Computed values

LiGaHfCl6 [P-31c] by r2SCAN+rVV10 → calculated spin-orbit-corrected direct band-gap energy 3.05 eV
Cs2KInSb2 [Ibam] by r2SCAN+rVV10 → calculated spin-orbit-corrected direct band-gap energy 1.20 eV